First-principles data

Crystal; Symmetry; measured; Functional; Remark; Result
bronze-phase titanium dioxide (TiO2); -; "TiO2 (phase not stated): linear thermal expansion coefficient 7 10⁻⁶/K, heat capacity 56.7 J/(mol K) (polymorph not distinguished), standard entropy 50.62 J/(mol K) (298 K); TiO2 (rutile, P42/mnm): Grüneisen parameter 1.721 (298 K, thermal, from Hill average bulk modulus, ultrasonic pulse)"; GGA-PBEsol; -; "lowest optical-branch frequency at the BZ center (negative for an imaginary mode) 121.4 cm⁻¹; isotropically averaged linear thermal expansion coefficient (TEC) at 300 K 3.354 ppm/°C; thermodynamic Grüneisen parameter γ_th at 300 K 0.750; C_p at 300 K 55.80 J/(mol K); S at 298.15 K 50.85 J/(mol K)"
amorphous Al0.38Zr0.35Si0.27O1.81; -; -; r2SCAN+rVV10; a learned potential made the glass; "phonon entropy S_ph (T = 300 K) 1.88 k_B per atom; zero-point vibrational energy 86.4 meV/atom"
Ba2SrYS4; P2/m; -; r2SCAN+rVV10; -; "convex hull distance ΔE_hull 29 meV/atom; cohesion energy 5.28 eV/atom; D(E_F) 0.23 per eV per atom; unenhanced Sommerfeld coefficient γ 4.40 mJ/(mol K²); crystal density 4.37 g/cm3"
Ca2BaSb2; P-3m1; -; GGA-PBEsol; -; "lowest optical-branch frequency at the BZ center (negative for an imaginary mode) 71.57 cm⁻¹; direction-averaged optical dielectric constant 8.207; isotropically averaged linear thermal expansion coefficient (TEC) at 300 K 12.93 ppm/°C; thermodynamic Grüneisen parameter γ_th at 300 K 1.137; C_p at 300 K 122.70 J/(mol K); S at 298.15 K 215.60 J/(mol K)"